We ran r2SCAN on CaPtP in P-6m2 and found that its volume of the conventional unit cell is 59.61 Å³ and its number of formula units Z is 1. We ran PBEsol on HfMg5 in Cmmm and found that its volume of the conventional unit cell is 260.3 Å³, its number of formula units Z is 2 and its volume per atom is 21.69 Å³. When FePtAs6 (iron platinum arsenide) in C2/m, no. 12 is calculated with r2SCAN, the volume of the conventional unit cell is 592.9 Å³ and the number of atoms in the cell is 32. We ran PBEsol on intermetallic Ag3Cd in Pm-3m, no. 221 and found that its volume of the conventional unit cell is 69.43 Å³, its number of atoms in the cell is 4 and its volume per atom is 17.36 Å³. We ran PBEsol+D4 on Cs2KOI in P4/mmm and found that its volume of the conventional unit cell (Z = 1) is 175.4 Å³ and its volume per atom is 35.08 Å³. When CaCu5-type SrPt5 is calculated with BEEF-vdW, the volume of the conventional unit cell (Z = 1) is 117.0 Å³. We ran r2SCAN on Ti3AlO (titanium aluminum oxide) in Cmcm, no. 63 and found that its volume of the conventional unit cell is 274.0 Å³, its number of formula units Z is 4 and its volume per atom is 13.70 Å³. We ran r2SCAN on intermetallic IrPt4Ni3 in I4/mmm, no. 139 and found that its volume of the conventional unit cell (16 atoms) is 216.5 Å³. When Nb5Se2 (niobium selenide) in I4/mmm, no. 139 is calculated with rev-vdW-DF2, the volume of the conventional unit cell is 261.6 Å³, the number of formula units Z is 2 and the volume per atom is 18.69 Å³. We ran r2SCAN on AgZnGa2 in P4/mmm and found that its volume of the conventional unit cell (4 atoms) is 66.20 Å³. We ran SOGGA on InSnBi in F-43m and found that its volume of the conventional unit cell is 384.8 Å³ and its number of atoms in the cell is 12. When cubic aluminum arsenide is calculated with LDA, the volume of the conventional unit cell is 179.0 Å³, the number of formula units Z is 4 and the volume per atom is 22.38 Å³. We ran PET-MAD-S 1.6+D3(BJ) (machine-learned potential) on Cd2Be3STe4 in R3m, no. 160 and found that its volume of the conventional unit cell (hexagonal axes) is 750.8 Å³, its number of formula units Z is 3 and its volume per atom is 25.03 Å³. We ran r2SCAN+rVV10 on Rb2PtSb (rubidium platinum antimonide) in Cmcm, no. 63 and found that its volume of the conventional unit cell (Z = 4) is 536.0 Å³. We ran SOGGA on BeZn2S2Se in I-4m2 and found that its volume of the conventional unit cell is 219.0 Å³ and its number of atoms in the cell is 12. We ran r2SCAN+D4 on Y2GeI2 in R-3m, no. 166 and found that its volume of the conventional unit cell (hexagonal axes, 15 atoms) is 494.3 Å³ and its volume per atom is 32.95 Å³. We ran LDA on GaAl5P6 (gallium aluminum phosphide) in Pmm2, no. 25 and found that its volume of the conventional unit cell (12 atoms) is 241.1 Å³. When Sc2PBr3 in P4/mmm, no. 123 is calculated with PBE, the volume of the conventional unit cell is 153.6 Å³ and the number of formula units Z is 1. We ran PET-OMat-S (machine-learned potential) on intermetallic MgAl in R-3m, no. 166 and found that its volume of the conventional unit cell (hexagonal axes, 6 atoms) is 116.7 Å³. We ran optB86b-vdW on BaCd2PtSi (barium cadmium platinum silicide) in I4mm, no. 107 and found that its volume of the conventional unit cell (Z = 2) is 235.6 Å³ and its volume per atom is 23.56 Å³. We ran PBE on Cd3CSe in Pmmm and found that its volume of the conventional unit cell is 110.1 Å³ and its number of formula units Z is 1. When Pd3Ru2PtSi3 (palladium ruthenium platinum silicide) in Amm2, no. 38 is calculated with MACE-MPA-0 (machine-learned potential), the volume of the conventional unit cell (Z = 2) is 255.4 Å³. We ran HSE06 on silver selenide (Ag2Se) in Fm-3m, no. 225 and found that its volume of the conventional unit cell (Z = 4) is 265.0 Å³. We ran r2SCAN+rVV10 on ZnAlON in Pmc21 and found that its volume of the conventional unit cell is 87.68 Å³ and its number of atoms in the cell is 8.